DFT results

Formula & Symmetry & Case & Functional & Remark & Result \\
\hline
SrZn$_2$N$_2$ & No. 12 & - & r²SCAN & - & second-order elastic constant C$_{46}$ 4.1 GPa \\
In3Ga4P6As & R3m & - & PET-OMAD-S (machine-learned potential) & - & elastic stiffness coefficient c$_{44}$ 30.26 GPa; Poisson's ratio (Hill) 0.285; empirical-model Hv 5.259 GPa; polycrystalline longitudinal sound velocity 5.011 km s⁻¹; transverse elastic wave velocity in the polycrystal 2.748 km s⁻¹; Debye temperature from elastic constants 321.9 K \\
Ir$_5$Ga$_6$ & No. 71 & - & r²SCAN & - & optical reflectivity R at 450 nm 42 %; optical reflectivity R at 550 nm 57 %; optical reflectivity R at 633 nm 56 %; optical reflectivity R at 650 nm 56 % \\
Sb$_4$S$_3$SeTe$_2$ & No. 160 & - & rVV10 & - & volume per atom 28 A^3/atom \\
LiIrO$_4$ & No. 65 & - & r²SCAN & - & mass per unit volume 6.81 g/cm^3; energy relative to competing phases 99 meV atom⁻¹; cohesive energy (E$_{coh}$) 4.32 eV per atom \\
La$_2$PSb & No. 123 & - & TM & - & ΔE$_f$ -1.4 eV per atom \\
silicon ditelluride (SiTe$_2$) & No. 14 & - & HSE & - & theoretical smallest direct band-gap energy E$_g$,dir 2.01 eV \\
CsRb$_5$O$_2$ & No. 38 & - & r2SCAN+rVV10 & - & quadrupole asymmetry parameter for cesium 0.37; quadrupole asymmetry parameter for oxygen 0.10 \\
MgZn$_4$S$_3$Se$_2$ & No. 160 & - & MACE-MPA-0 (machine-learned potential) & - & volume per atom 22 A^3/atom \\
Fe$_2$AlGe & No. 221 & - & r²SCAN & - & shortest Fe–Ge bond length 2.44 Å; shortest Fe–Al bond length 2.52 Å \\
Cs2AuI6Br & I4/mmm & - & r2SCAN+rVV10 & - & average Cs Bader charge 0.86 e; average Au Bader charge 0.09 e; average I Bader charge -0.27 e; average Br Bader charge -0.18 e \\
Ag$_3$GaAl$_4$ & No. 31 & - & r²SCAN & - & L* 91; a* 0.00; CIELAB yellow-blue coordinate b* 1; C* (CIELAB color) 1 \\
YMg$_5$Ag$_2$ & No. 71 & - & r²SCAN & - & incompressibility 52 GPa \\
Ga$_2$TeSe$_4$ & No. 87 & Va$_{Ga}$ center & r2SCAN+rVV10 with HSE06 band edges & further charges may be stable & number of unpaired electrons per defect of charge +1 0.00; number of unpaired electrons per defect of charge 0 1; number of unpaired electrons per defect of charge -1 2; number of unpaired electrons per defect of charge -2 1; number of unpaired electrons per defect of charge -3 0.00 \\
Mg$_3$In$_2$Ge$_3$N$_8$ & No. 81 & Zn$_{Mg}$ center (site 1 of 2), 1 out of 6 & r2SCAN+D3(BJ)-ATM & - & substitutional energy 1.6 eV \\
PdAu$_2$Bi$_2$ & No. 12 & - & r²SCAN & - & average Pd Bader charge -0.29 e; average Au Bader charge -0.45 e; average Bi Bader charge 0.59 e \\